Calculated properties

With r2SCAN with HSE06 band edges, we obtain for a S self-interstitial (S_i) in Zn2SeS (#115) a structural relaxation energy after a defect of charge +1 captures an electron of 0.39 eV, an avg. phonon energy (e⁻ capture at q = +1) of 32 meV, a configuration-coordinate crossing-point barrier for electron capture by the +1 charge state of 2.19 eV, a peak emission energy E_em for electron capture at charge +1 (if radiative) of 1.84 eV and a spectral width of the emission at T = 300 K (e⁻ capture, initial q = +1) of 0.35 eV. Calculations on Ca2Li2Si5O13 (#2) with r²SCAN yield an atomic volume of 12.2 Å³/atom. With r²SCAN, we obtain for ZrTi2Co2 (I4/mmm) a formation energy of -0.16 eV per atom. With r2SCAN+rVV10, we obtain for ThSrK2Te4 (#10) an electron effective mass along [010] of 0.43 mₑ, an effective mass of electrons in the [101] direction of 0.69 mₑ and an electron mass 2° off the [10−1] direction of 4.8 mₑ. Calculations on scandium thiophosphate (#2) (for T = 600 K) with r2SCAN+rVV10 yield a phonon thermal conductivity along the a axis of 2.7 W/mK, a κ_lat (b axis) of 1.8 W/mK and a lattice thermal conductivity along [001] of 0.64 W/mK. Calculations on Cu12Ba4Rb6Se13 (#204) with r2SCAN+rVV10 yield a C11 of 65.7 GPa, a C12 of 23.7 GPa and a C44 of 13.9 GPa. With r2SCAN+rVV10 with HSE06 band edges, we obtain for barium sulfide (100) grown on zirconium silicate (110) a valence-band edge of BaS above that of ZrSiO4 of 3.93 eV and a conduction-band edge of BaS above that of ZrSiO4 of 0.509 eV. Calculations on Pt4CuS8 (#166) with r²SCAN yield an electric field gradient V_zz at Cu of 1.38 ×10²¹ V/m², an electric field gradient asymmetry η at the copper nucleus of 0.00, a magnitude of the Cu quadrupole coupling constant of 7.34 MHz and a highest-frequency Cu NQR line of 3.67 MHz. With r²SCAN, we obtain for MnCr5Si2 (#115) a magnetisation μ_0M of 0.074 T and a spin polarization at E_F of 8 %. Calculations on bismuth tantalate (#30) with GGA-PBEsol yield a formation energy of -2.24 eV per atom. Calculations on elpasolite CLLC with r2SCAN+rVV10 yield a m*_DOS (electrons) of 32 mₑ, a conduction band effective density of states N_c at 300 K of 4.6e+21 cm⁻³, an energy difference between the first and second conduction bands of 0.08 eV, a m_h* of 2.3 mₑ, an effective hole mass for density of states calculations of 8.8 mₑ and an effective density of states at the valence band edge at 300 K of 6.6e+20 cm⁻³. With r2SCAN+rVV10, we obtain for C14H14CdCl2N2O (P-1) a formation energy of -0.19 eV per atom. Calculations on BiIrCa2N (#123) with r²SCAN yield a 2p-projected electron count per N site in the occupied bands of 4.2 and a band center ε_2p − E_F of occupied N states of -5.10 eV. With HSE, we obtain for Be2SnSiP4 (I-4) a calculated energy band gap of 1.63 eV. Calculations on Ba3WO6 (C2/m) with r²SCAN yield an atomic volume of 16.9 Å³/atom. Calculations on BaLi2SbP (#107) with r²SCAN (remark: doubtful: the gap is so narrow that the bands may be inverted) yield a directional harmonic mean hole mass ⟨1/m_h*⟩⁻¹ of 0.381 mₑ. With DFT-LDA, we obtain for Pb4Se2STe (#65) a minimum optical phonon frequency ω_min at the Γ point (imaginary modes negative) of 28.24 cm-1. Calculations on Nb8O56P15 (#1) with r²SCAN yield a C24 of 3.0 GPa, a C25 of 4.4 GPa, a C26 of 2.3 GPa, a C34 of -3.8 GPa, a C35 of -2.7 GPa and a C36 of -4.6 GPa. With PET-OMat-S (machine-learned potential), we obtain for Zn2Cd2S3Se (#25) a minimum optical phonon frequency ω_min at the Γ point (imaginary modes negative) of 46.35 cm-1. Calculations on potassium tetracyanothallate(III) (#88) with r²SCAN yield a valence-band separation E_v1 − E_v2 of 0.00 eV. Calculations on Fm-3m Cu(100) on P4/nmm BiOF(001) with r2SCAN+rVV10 (remark: this method failed a lab check: work of separation) yield a W_sep of 0.716 J m-2. Calculations on Ba3As2O8(01-12) grown on copper gallium sulfide (101) with r2SCAN+rVV10 with HSE06 band edges yield a valence-band edge of Ba3As2O8 above that of CuGaS2 of -2.62 eV and a conduction-band edge of Ba3As2O8 above that of CuGaS2 of 1.46 eV. With r2SCAN+D3(BJ)-ATM, we obtain for Ga3InPAs3 (#1) a formation energy of -0.41 eV per atom. With r2SCAN+rVV10, we obtain for NiSi3P4 (I-42m) a net magnetic moment μ of 0.00 Bohr magnetons per atom.